Computed values

At the r²SCAN+rVV10 level, Sn3HfSSe7 (space group Cm) shows a unit cell volume of 620.8 Å³, a number of formula units Z of 2 and a volume per atom of 25.87 Å³.

According to r2SCAN meta-GGA, Y2MnOs3 (space group P63/mmc) has a unit cell volume (12 atoms) of 214.6 Å³.

At the r2SCAN meta-GGA level, RhAl2 (space group P4/mmm) shows a conventional cell volume of 50.07 Å³ and a number of atoms in the cell of 3.

At the DFT (PBEsol) level, rutile WO2 (space group P42/mnm) shows a unit cell volume (Z = 2) of 65.89 Å³.

According to r2SCAN meta-GGA, Nb11VSi11B (space group Imm2) has a volume of the conventional unit cell of 712.8 Å³ and a number of atoms in the cell of 48.

At the vdW-DF2 level, C28H16N2 (space group C2/c) shows a conventional cell volume (184 atoms) of 1929 Å³ and a volume per atom of 10.49 Å³.

According to DFT-LDA, AlGa2N3 (space group P-3m1) has a unit cell volume (12 atoms) of 182.1 Å³ and a volume per atom of 15.17 Å³.

According to DFT (PBE), Tl2BC2 (space group I4/mmm) has a unit-cell volume of 161.4 Å³, a number of atoms in the cell of 10 and a volume per atom of 16.14 Å³.

According to PET-OMat-S (machine-learned potential), L12 Ni3Mn (space group Pm-3m) has a cell volume (4 atoms) of 44.99 Å³.

According to DFT-LDA, LaAuZnAs2 (space group P3m1) has a unit-cell volume of 107.5 Å³ and a number of formula units Z of 1.

According to r²SCAN+U, MgInO2 (space group R-3m) has a unit cell volume (hexagonal axes, Z = 3) of 161.0 Å³ and a volume per atom of 13.42 Å³.

According to r2SCAN meta-GGA, KO (space group Cmce) has a cell volume of 301.7 Å³ and a number of atoms in the cell of 16.

At the HSE06 hybrid DFT level, Hf4NiPd7Zn4 (space group P-43m) shows a conventional cell volume of 255.2 Å³ and a number of formula units Z of 1.

According to PET-MAD-S 1.6 (machine-learned potential), NaHg2InS4 (space group Cm) has a unit-cell volume (Z = 2) of 423.5 Å³ and a volume per atom of 26.47 Å³.

At the r2SCAN meta-GGA level, YZrCo2Ge4 (space group Immm) shows a unit cell volume of 529.6 Å³ and a number of formula units Z of 4.

According to TM, Na2TiCrSe4 (space group P2/m) has a unit-cell volume of 164.5 Å³ and a number of atoms in the cell of 8.